Computed values

Rb2CrCl4 [Cmce]
functional: r2SCAN+U+rVV10
300 K effective density of valence-band states NV: 2.9e+20 cm^-3
energy offset ΔE to the next same-spin valence band: 0.20 eV
ΔE to VB top of opposite spin: 2.64 eV